Simulation summary

With PBEsol, we obtain for delafossite PdCoO2 a cell volume (hexagonal axes, 12 atoms) of 122.1 Å³.
Calculations on CaFe4Sb12 skutterudite with B3LYP yield a cell volume of 842.9 Å³ and a number of atoms in the cell of 34.
With PBE+D3(BJ), we obtain for rhombohedral indium(II) telluride (R3m, no. 160) a cell volume (hexagonal axes) of 422.2 Å³ and a number of atoms in the cell of 12.
Calculations on SrScAg2Ga2 (P-3m1) with optB88-vdW yield a cell volume (6 atoms) of 134.6 Å³.
With r2SCAN, we obtain for GaAlN2 (P4/mmm) a cell volume of 35.34 Å³, a number of formula units Z of 1 and a volume per atom of 8.834 Å³.
With PET-OMATPES (a learned potential that was trained on r2SCAN), at its own relaxed structure and not DFT's, we obtain for rocksalt barium sulphide (Fm-3m, no. 225) a cell volume of 264.6 Å³ and a number of atoms in the cell of 8.
With PET-OMat-S (machine-learned potential), we obtain for orthorhombic WAlN2 (Pmm2, no. 25) a cell volume (4 atoms) of 38.75 Å³ and a volume per atom of 9.687 Å³.
With r2SCAN, we obtain for trigonal TiMoGeC3 (P3m1, no. 156) a cell volume (Z = 2) of 151.8 Å³.